Calculated properties

Crystal & Space group & Functional & Result \\
\hline
KRaSiO3(OH) & P21 & r2SCAN & mean Bader basin volume (K) 19.9 Å³; mean Bader basin volume (Ra) 29.4 Å³; mean Bader basin volume (H) 1.5 Å³; mean Bader basin volume (Si) 3.0 Å³; mean Bader basin volume (O) 18.4 Å³ \\
Na3SbS3 (sodium thioantimonite) & P213 & r2SCAN & mean Bader basin volume (Na) 9.8 Å³; mean Bader basin volume (Sb) 25.9 Å³; mean Bader basin volume (S) 35.8 Å³ \\
RaSr5Se6 & C2/m & r2SCAN+rVV10 & mean Bader basin volume (Ra) 30.7 Å³; mean Bader basin volume (Sr) 19.9 Å³; mean Bader basin volume (Se) 42.1 Å³ \\
Ba6As2PCl3 & C2/m & r2SCAN+rVV10 & mean Bader basin volume (Ba) 30.0 Å³; mean Bader basin volume (As) 46.3 Å³; mean Bader basin volume (P) 43.4 Å³; mean Bader basin volume (Cl) 36.7 Å³ \\
Ga2Pd4FeMn & P4/mmm & r2SCAN & mean Bader basin volume (Mn) 10.8 Å³; mean Bader basin volume (Fe) 10.8 Å³; mean Bader basin volume (Pd) 17.1 Å³; mean Bader basin volume (Ga) 12.5 Å³ \\
Bi2CaSrCs2 & P-4m2 & r2SCAN+rVV10 & mean Bader basin volume (Cs) 46.2 Å³; mean Bader basin volume (Sr) 23.1 Å³; mean Bader basin volume (Ca) 18.3 Å³; mean Bader basin volume (Bi) 71.8 Å³ \\
LaTiO3 (lanthanum titanium trioxide) & R-3c & r2SCAN+U & mean Bader basin volume (La) 17.8 Å³; mean Bader basin volume (Ti) 7.8 Å³; mean Bader basin volume (O) 12.4 Å³ \\
Sr3MgNb2O9 (strontium magnesium niobate) & P-3m1 & r2SCAN & mean Bader basin volume (Sr) 16.4 Å³; mean Bader basin volume (Mg) 4.3 Å³; mean Bader basin volume (Nb) 8.6 Å³; mean Bader basin volume (O) 13.6 Å³ \\